Computed values

crystal  space group  theory  result
copper(I) bromide  Fm-3m, cubic  GGA-PBEsol  conventional cell volume 147.4 Å³; number of formula units Z 4
RbLiBr2  Immm, orthorhombic  r²SCAN  conventional cell volume 504.6 Å³; number of formula units Z 4
MnAu  Pm-3m, cubic  AM05  conventional cell volume 30.76 Å³; number of formula units Z 1
PdPt7Te12  Pm, monoclinic  PET-OMat-S (machine-learned potential)  conventional cell volume 502.8 Å³; number of atoms in the cell 20
layered perovskite strontium pyroniobate  Cmc21, orthorhombic  r²SCAN  conventional cell volume 611.8 Å³; number of formula units Z 4; volume per atom 13.90 Å³
Mg2Zr5ScRu4  I4/mmm, tetragonal  r²SCAN  conventional cell volume 447.0 Å³; number of atoms in the cell 24
LaRhP  P-6m2, hexagonal  GGA-PBEsol  conventional cell volume (Z = 1) 60.15 Å³; volume per atom 20.05 Å³
MgZnTe2  P-31m  SevenNet-l3i5 (machine-learned potential)  conventional cell volume 306.8 Å³; number of formula units Z 3
ordered Sc0.75Ga0.25N  P-43m, cubic  r²SCAN  conventional cell volume (8 atoms) 109.4 Å³; volume per atom 13.67 Å³
ordered ScIn0.5Al0.5O3  P-6m2, hexagonal  GGA-PBEsol  conventional cell volume 116.3 Å³; number of atoms in the cell 10
Fe3Al4  C2/m, monoclinic  PET-OMat-S (machine-learned potential)  conventional cell volume (Z = 6) 565.5 Å³
Cu  Fm-3m  GGA-PBEsol  conventional cell volume (4 atoms) 44.89 Å³